Calculated properties

Q: What does r²SCAN+rVV10 give for trigonal MnTi5S10 (P-3m1, #164)?
A: The density of states at the Fermi level is 0.22 per eV per atom.

Task: estimate the PBEsol on HSE06 bands result for holes in beta-Si3N4 (P63/m) (remark: The power factor isn't converged with the carriers' mesh of wavevectors).
Answer: m*_cond ∥ a at T = 300 K 0.87 mₑ and conductivity effective mass along the c axis at 300 K 1.7 mₑ

Q: What does r²SCAN+rVV10 with HSE06 band edges give for the AcOCl (001) [P4/nmm]/BaSnO3 (100) [Pm-3m] heterojunction?
A: The VBM of the film relative to the substrate is -1.65 eV and the CBM of the film relative to the substrate is 1.45 eV.

Task: estimate the Boltzmann equation in r²SCAN result for tetragonal Ag2ZnSiTe4 (I-4, #82).
Answer: wave-like tunneling fraction of the lattice thermal conductivity at 300 K from the Boltzmann transport equation with r2SCAN 6.92 %, ratio of κL in the most conductive direction to that in the least conductive at 300 K (Boltzmann transport, r²SCAN) 1.07, lowest directional κL at 300 K (r2SCAN, phonon BTE) 1.20 W m⁻¹ K⁻¹, mean relative phonon linewidth at 300 K (BTE, r2SCAN) 3.78 %, direction-averaged lattice contribution to the thermal conductivity at 300 K from Boltzmann transport theory at the r2SCAN level 1.25 W m⁻¹ K⁻¹ and direction-averaged κL (r2SCAN, 300 K, 50 nm grains) 0.6 W m⁻¹ K⁻¹